DFT results

formula, symmetry, functional, unit-cell volume (Z = 1) [Å³]
La2AsSe, P4/mmm, GGA-PBEsol, 111.4